Crystal	Symmetry	Theory	Remark	Result
SmMnSi	P4/nmm	r²SCAN	doubtful: it relaxed to a cell whose proportions differ from the given one's by over 8%	unit cell volume (Z = 2) 127.5 Å³
baddeleyite (zirconium(IV) oxide)	-	rigid-ion Morse (force field)	-	unit cell volume 141.6 Å³; number of atoms in the cell 12
CdSnAsBi	I212121	r²SCAN+SOC	-	volume of the unit cell (16 atoms) 528.4 Å³
RbVF3	P63/mmc	PBEsol	doubtful: it relaxed to a cell whose proportions differ from the given one's by over 8%	unit cell volume 153.3 Å³; number of formula units Z 2
Ag4Pt2GaGe	P-6m2	r²SCAN+SOC	-	cell volume (8 atoms) 140.4 Å³
cubic perovskite barium iridium trioxide	-	rVV10	-	conventional cell volume (5 atoms) 68.20 Å³
rhombohedral elemental antimony	-	HSE06	-	volume of the conventional unit cell (hexagonal axes, 6 atoms) 187.0 Å³; volume per atom 31.17 Å³
YAl2N3	Immm	MACE-MPA-0 (machine-learned potential)	-	cell volume V 130.1 Å³; number of atoms in the cell 12
Ba2Pd4Sn3Bi	P-4m2	MS1	-	unit cell volume (Z = 1) 246.7 Å³; volume per atom 24.67 Å³
SrPt2Si2	I4/mmm	PBEsol	-	conventional cell volume 181.7 Å³; number of formula units Z 2; volume per atom 18.17 Å³
diamond (carbon)	-	RPBE	-	volume of the unit cell (8 atoms) 46.70 Å³; volume per atom 5.837 Å³
HoSbTe3	R-3m	r²SCAN+rVV10	-	unit cell volume (hexagonal axes, Z = 6) 1007 Å³; volume per atom 33.58 Å³
Au2Cu3	Fdd2	PET-OMAD-S (machine-learned potential)	-	volume of the conventional unit cell (Z = 8) 549.9 Å³
PdTeO4	Pbcn	r²SCAN	-	unit-cell volume 288.5 Å³; number of formula units Z 4
ordered RuMoSi1.5Ge0.5	P4mm	LDA	-	cell volume V (8 atoms) 104.5 Å³
Lu4NO3	Pm-3m	LDA	-	conventional cell volume 98.32 Å³; number of formula units Z 1; volume per atom 12.29 Å³
Mn4Ni3CuAs4	P-43m	r²SCAN	-	unit cell volume 181.2 Å³; number of atoms in the cell 12
MgZn2As2	P-3m1	optB86b-vdW	-	unit cell volume 95.55 Å³; number of atoms in the cell 5
HfTi2N3Cl3	Pmmn	r²SCAN	-	unit cell volume 331.7 Å³; number of formula units Z 2; volume per atom 18.43 Å³
AuGeI5	C2/c	r²SCAN+rVV10	-	conventional cell volume (Z = 4) 1195 Å³
CuBSeS	I212121	r²SCAN	-	volume of the conventional unit cell 246.6 Å³; number of atoms in the cell 16; volume per atom 15.41 Å³
ordered Sn1.5Ge0.5C	P63mc	revTPSS	-	unit-cell volume 237.9 Å³; number of atoms in the cell 12; volume per atom 19.82 Å³
Ta4NbC4	I4/m	r²SCAN	-	unit cell volume (Z = 2) 219.5 Å³; volume per atom 12.20 Å³
GeO2 (germanium(IV) oxide)	Pa-3	r²SCAN+D3(BJ)-ATM	-	unit cell volume (Z = 4) 102.9 Å³